Formula  Space group  Functional  Result  measured
cubic MnKCl3  -  r2SCAN+rVV10  density 2.72 g/cm³; energy above competing phases 18 meV/atom; cohesive energy 3.61 eV/atom  MnKCl3 (tetragonal perovskite): density 2.67 g/cm³ (flotation in toluene)
vacancy-ordered double perovskite Rb2TeBr6  Fm-3m, cubic  r2SCAN+rVV10  density 4.22 g/cm³; energy above competing phases -82 meV/atom; cohesive energy 2.64 eV/atom  -
CsLi3S2  C2/m  r2SCAN+rVV10  density 2.80 g/cm³; energy above competing phases 30 meV/atom; cohesive energy 3.40 eV/atom  -
ZnGdI5  P-1, triclinic  r2SCAN+rVV10  density 5.04 g/cm³; energy above competing phases 40 meV/atom; cohesive energy 3.05 eV/atom  -
Na2PbO3H2  P4/nmm, tetragonal  r2SCAN+rVV10  density 4.92 g/cm³; energy above competing phases 43 meV/atom; cohesive energy 3.70 eV/atom  -
V3AsN  Cmcm, orthorhombic  PBE  density 6.69 g/cm³; energy above competing phases 38 meV/atom; cohesive energy 5.64 eV/atom; states at Fermi level 0.96 per eV per atom  -
ErNaSe2  Fd-3m, cubic  PBE  density 5.70 g/cm³  -
CsHg4Cl5  Cm  r2SCAN+rVV10  density 5.93 g/cm³; energy above competing phases 37 meV/atom; cohesive energy 2.05 eV/atom  -
BaSnS2  Pmn21  r2SCAN+rVV10  density 4.67 g/cm³; energy above competing phases 106 meV/atom; cohesive energy 4.39 eV/atom  BaSnS2 (orthorhombic): density 4.612 g/cm³ (calculated from X-ray cell)
Ta2MgSr3O9  P-3m1, trigonal  r2SCAN  density 6.84 g/cm³; cohesive energy 6.55 eV/atom  -
BCl3  P63/m, hexagonal  r2SCAN+rVV10  density 1.96 g/cm³; energy above competing phases -358 meV/atom; cohesive energy 3.73 eV/atom  BCl3 (hexagonal, P63): density 1.8 g/cm³ (calculated from unit cell)
YNiO3  Pnma  r2SCAN  density 6.19 g/cm³; energy above competing phases -50 meV/atom; cohesive energy 5.98 eV/atom; states at Fermi level 0.11 per eV per atom  -